Computed values

- Ti4BiS8 (C2, No. 5): r2SCAN meta-GGA separation of the two highest valence bands in the VBM spin channel 0.10 eV
- RuHgF5 (C2/c, No. 15): r²SCAN+rVV10 separation of the two highest valence bands in the VBM spin channel 0.01 eV
- GdOI (P4/nmm, No. 129): r²SCAN+rVV10 separation of the two highest valence bands in the VBM spin channel 0.00 eV
- Pd4SrO8 (R-3m, No. 166): r2SCAN meta-GGA separation of the two highest valence bands in the VBM spin channel 0.08 eV
- MoTaRa2O6 (Fm-3m, No. 225): r²SCAN+U separation of the two highest valence bands in the VBM spin channel 0.40 eV
- Gd(TeO3)Br (Pnma): r2SCAN meta-GGA separation of the two highest valence bands in the VBM spin channel 0.00 eV
- MgMnC2O6 (R-3, No. 148): r²SCAN+U separation of the two highest valence bands in the VBM spin channel 0.01 eV
- MnTl2LiBr5 (Cmc21, No. 36): r²SCAN+U+rVV10 separation of the two highest valence bands in the VBM spin channel 0.29 eV
- Cr2Na3P3S12 (P21/c, No. 14): r2SCAN meta-GGA separation of the two highest valence bands in the VBM spin channel 0.00 eV
- Ti2CuO5 (C2/c, No. 15): r2SCAN meta-GGA separation of the two highest valence bands in the VBM spin channel 0.44 eV
- MnYKSe3 (Cmcm, No. 63): r²SCAN+rVV10 separation of the two highest valence bands in the VBM spin channel 0.00 eV
- fayalite (Fe2SiO4): r²SCAN+U separation of the two highest valence bands in the VBM spin channel 0.00 eV